Simulation summary

According to LDA, V2MgB6 (space group P6/mmm, no. 191) has a heat of formation of -0.6 eV/atom.